DFT results

DFT (PBEsol) predicts that rhombohedral Sr2PdPt (R3m) has a cell volume (hexagonal axes, Z = 3) of 388.8 Å³.
HSE06 hybrid DFT predicts that MgFeO4 (Pnc2) has a cell volume of 119.3 Å³, a number of atoms in the cell of 12 and a volume per atom of 9.941 Å³.
r2SCAN meta-GGA gives monoclinic MgPd2Ga8 (C2/m) a cell volume (Z = 2) of 400.6 Å³.
DFT (PBEsol) gives TaRhAuZn (I-4m2) a cell volume of 121.0 Å³ and a number of formula units Z of 2.
r2SCAN meta-GGA predicts that orthorhombic Sr3Pd5Al6 (Pmmn) has a cell volume of 583.5 Å³ and a number of atoms in the cell of 28.
HSE06 hybrid DFT gives cubic BaPbO3 (Pm-3m) a cell volume of 77.94 Å³ and a number of atoms in the cell of 5.
r2SCAN meta-GGA predicts that tetragonal PtZnGa (P4/nmm) has a cell volume (6 atoms) of 103.7 Å³ and a volume per atom of 17.28 Å³.
r2SCAN+D4 gives rhombohedral cadmium monosulfide (R3m) a cell volume (hexagonal axes, Z = 9) of 451.9 Å³.
r2SCANh gives K2LiLuP2 (P-4m2) a cell volume of 155.3 Å³, a number of atoms in the cell of 6 and a volume per atom of 25.88 Å³.
DFT (PBEsol) gives tetragonal Na2BrCl (P4/mmm) a cell volume of 96.05 Å³ and a number of formula units Z of 1.
HSE06 hybrid DFT gives monoclinic CsRbK2Br4 (P2/m) a cell volume of 331.4 Å³, a number of formula units Z of 1 and a volume per atom of 41.42 Å³.
MACE-MPA-0 (machine-learned potential) gives trigonal GaAlAsSb (P3m1) a cell volume (4 atoms) of 105.6 Å³.
r2SCAN meta-GGA gives cubic BaHfIrAl (F-43m) a cell volume of 325.6 Å³ and a number of atoms in the cell of 16.
revPBE+D3(BJ) predicts that alpha-Mg3Bi2 (P-3m1) has a cell volume of 135.5 Å³ and a number of atoms in the cell of 5.
r2SCAN+D3(BJ)-ATM+SOC predicts that CsAg2Br3 (Immm) has a cell volume (12 atoms) of 381.0 Å³.
r2SCAN meta-GGA gives rhombohedral Eu2MgHfO6 (R3) a cell volume (hexagonal axes) of 387.0 Å³, a number of atoms in the cell of 30 and a volume per atom of 12.90 Å³.
DFT (PBE) predicts that tetragonal niobium monophosphide (I41md) has a cell volume of 128.0 Å³ and a number of formula units Z of 4.
PET-OMAD-S (machine-learned potential) predicts that cubic InGa3Sb4 (P-43m) has a cell volume of 240.0 Å³ and a number of formula units Z of 1.
SevenNet-l3i5 (machine-learned potential) gives LiScMn2O4 (P4/mmm) (remark: not the ground state) a cell volume (8 atoms) of 95.36 Å³.
vdW-DF-cx gives cubic ordered Ti0.5Zr0.5Zn (Fm-3m) a cell volume of 263.9 Å³ and a number of atoms in the cell of 16.
r2SCAN meta-GGA predicts that ZrTiSi (P4/nmm) has a cell volume of 105.7 Å³, a number of formula units Z of 2 and a volume per atom of 17.62 Å³.
DFT (PBEsol) predicts that Nb2W7 (P-3m1) has a cell volume of 144.4 Å³ and a number of atoms in the cell of 9.
DFT (PBEsol) gives delafossite copper tantalum nitride a cell volume (hexagonal axes, 12 atoms) of 147.2 Å³.
r2SCAN+rVV10 gives cubic vanadium metal (Im-3m) a cell volume of 26.34 Å³, a number of atoms in the cell of 2 and a volume per atom of 13.17 Å³.
SevenNet-0 (machine-learned potential) predicts that CaYB2S6 (R-3) has a cell volume (hexagonal axes) of 689.8 Å³, a number of formula units Z of 3 and a volume per atom of 22.99 Å³.
r2SCAN meta-GGA gives hexagonal NiRu7 (P-6m2) a cell volume (8 atoms) of 105.9 Å³.
DFT (PBE) predicts that orthorhombic RePt (Pmma) has a cell volume of 60.32 Å³, a number of formula units Z of 2 and a volume per atom of 15.08 Å³.
r2SCAN+D3(BJ) predicts that HfSSe (P3m1) has a cell volume (9 atoms) of 213.9 Å³ and a volume per atom of 23.76 Å³.
EAM (force field) predicts that MgAu8 (I4/mmm) has a cell volume (18 atoms) of 311.4 Å³ and a volume per atom of 17.30 Å³.
AM05 predicts that orthorhombic In3PAsSb (C2221) has a cell volume of 705.1 Å³ and a number of formula units Z of 4.
DFT (PBEsol) gives PdNiGe2 (Pmn21) a cell volume of 116.4 Å³ and a number of atoms in the cell of 8.
r2SCAN meta-GGA gives rhombohedral Y2Fe3Co (R-3m) a cell volume (hexagonal axes) of 295.7 Å³ and a number of atoms in the cell of 18.